Computed values

With GGA-PBEsol, we obtain for monoclinic EuAuAg in #12 an average distance from the Eu site to its 16 nearest neighbors of 3.422 Å.